Nb6RhTa5 (Cmmm) by r2SCAN meta-GGA → Bader volume averaged over Ta sites 18.3 Å^3, Bader volume averaged over Nb sites 16.5 Å^3, Bader volume averaged over Rh sites 20.6 Å^3
MgPt2Zn3 (P6/mmm) by r2SCAN meta-GGA → Bader volume averaged over Mg sites 7.3 Å^3, Bader volume averaged over Pt sites 25.2 Å^3, Bader volume averaged over Zn sites 14.0 Å^3
Cu2Ga2PdPtTi2 (P-4m2) by r2SCAN meta-GGA → Bader volume averaged over Ti sites 9.7 Å^3, Bader volume averaged over Pd sites 18.9 Å^3, Bader volume averaged over Pt sites 21.6 Å^3, Bader volume averaged over Cu sites 13.4 Å^3, Bader volume averaged over Ga sites 13.5 Å^3
TiCo2Pd (P4/mmm) by r2SCAN meta-GGA → Bader volume averaged over Ti sites 9.2 Å^3, Bader volume averaged over Co sites 12.7 Å^3, Bader volume averaged over Pd sites 16.9 Å^3
BaGe4LaNi2 (Amm2) by r2SCAN meta-GGA → Bader volume averaged over Ba sites 24.1 Å^3, Bader volume averaged over La sites 22.2 Å^3, Bader volume averaged over Ni sites 15.2 Å^3, Bader volume averaged over Ge sites 21.8 Å^3
Ge2Mn2Np (I4/mmm) by r2SCAN meta-GGA → Bader volume averaged over Np sites 22.2 Å^3, Bader volume averaged over Mn sites 13.9 Å^3, Bader volume averaged over Ge sites 21.1 Å^3
La3PS2 (Immm) by r²SCAN+rVV10 → Bader volume averaged over La sites 22.5 Å^3, Bader volume averaged over P sites 31.5 Å^3, Bader volume averaged over S sites 28.7 Å^3
AsBaZr (P4/nmm) by r²SCAN+rVV10 → Bader volume averaged over Ba sites 41.6 Å^3, Bader volume averaged over Zr sites 18.9 Å^3, Bader volume averaged over As sites 37.1 Å^3
TaIrAl2 (P4/mmm) by r2SCAN meta-GGA → Bader volume averaged over Ta sites 20.1 Å^3, Bader volume averaged over Ir sites 24.7 Å^3, Bader volume averaged over Al sites 7.5 Å^3
Cl7CsTi2 (P2_1/m) by r²SCAN+U+rVV10 → Bader volume averaged over Cs sites 36.8 Å^3, Bader volume averaged over Ti sites 9.5 Å^3, Bader volume averaged over Cl sites 29.8 Å^3
Fe2Ge (P-3m1) by r2SCAN meta-GGA → Bader volume averaged over Fe sites 11.2 Å^3, Bader volume averaged over Ge sites 14.6 Å^3
Al3CuZr2 (P6_3/mmc) by r2SCAN meta-GGA → Bader volume averaged over Zr sites 16.9 Å^3, Bader volume averaged over Cu sites 20.1 Å^3, Bader volume averaged over Al sites 15.8 Å^3
Sc6CuAl3 (P21/m) by r2SCAN meta-GGA → Bader volume averaged over Sc sites 13.6 Å^3, Bader volume averaged over Cu sites 28.6 Å^3, Bader volume averaged over Al sites 29.8 Å^3
Ga6PdSr (P4/mmm) by r2SCAN meta-GGA → Bader volume averaged over Sr sites 19.1 Å^3, Bader volume averaged over Pd sites 20.3 Å^3, Bader volume averaged over Ga sites 19.3 Å^3
C30H34N8O8 (P-1) by r²SCAN+rVV10 → Bader volume averaged over C sites 9.2 Å^3, Bader volume averaged over H sites 5.3 Å^3, Bader volume averaged over O sites 18.0 Å^3, Bader volume averaged over N sites 14.2 Å^3
GeO6SeSr (P-31c) by r2SCAN meta-GGA → Bader volume averaged over Sr sites 17.4 Å^3, Bader volume averaged over Ge sites 6.1 Å^3, Bader volume averaged over Se sites 6.3 Å^3, Bader volume averaged over O sites 13.9 Å^3